compound, space group, system, method, remark, result
amorphous Si59Mg35Y6 oxynitride with 30% N, -, -, DFT-r2SCAN, a learned potential made the glass, static relative permittivity εr 8.73
Ga3Al3P4Sb2, Pmm2, -, DD-RSH-CAM, -, calculated Eg^dir 1.416 eV
BaRuTeO6, P312, temperature: 300 K, DFT-r2SCAN, -, size of cubic forces relative to harmonic forces in per cent for classical thermal motion 15; percentage share of four-phonon interactions in the scattering of heat-conducting phonons 6; wave-like tunneling share of κL in percent 4
BaIn2O4, Fd-3m, at 3 GPa, DFT-r2SCAN, -, frequency of the lowest Γ-point optical mode (negative values denote imaginary frequencies) 97.14 cm⁻¹; average high-frequency dielectric constant 3.999; polarization-averaged long-wavelength refractive index 2.000; birefringence (ne − no) 0.000
Ba3Al2Sb4, Pnnm, "temperature: 900, bands: hse06, carriers: holes, doping: 19", "AMSET without the carriers' screening of phonons (r2SCAN's bands fitted to HSE06's, with spin-orbit coupling)", -, "AMSET-predicted Seebeck coefficient α at nh = 10¹⁹ cm⁻³ and T = 900 K 324 uV/K; maximum p-type power factor at 900 K from AMSET 5.6 μW/(cm K²); doping-optimised p-type AMSET power factor along the most favourable axis at 900 K 14.6 μW/(cm K²); ratio of the maximum p-type power factor along the best axis to the worst-axis power factor at the same carrier concentration (AMSET, 900 K) 13.5; peak p-type ZT at 900 K with an assumed lattice thermal conductivity 0.42"
CaMnGe2O6, C2/c, -, r2SCAN+U, -, number of 2p electrons per oxygen atom in filled states 5.1; mean energy of the filled oxygen 2p states measured from the valence band edge -4.12 eV
NaLiCr2O7, Cmcm, -, r2SCAN+rVV10, -, formation enthalpy -1.79 eV/atom
ScCoB4, Pbam, -, DFT-r2SCAN, -, unscreened plasma frequency 2.73 eV; √⟨v_F²⟩ 2.82 ×10⁵ m/s; product of resistivity and mean free path 20.1 ×10⁻¹⁶ Ω m²; plasma frequency along the direction where it is lowest 2.59 eV; maximum plasma frequency 2.93 eV; resistivity × MFP along the best axis 18.3 ×10⁻¹⁶ Ω m²